Computed values

compound, symmetry, method, refractive indices for light polarised (at θ = 70° from z and φ = 67° from x), refractive indices for light polarised (at θ = 77° from z and φ = 162° from x), refractive indices for light polarised (at θ = 24° from z and φ = −76° from x)
triclinic AlPSSe3, "P1, No. 1", DFT (r2SCAN), 2.367, 2.409, 2.445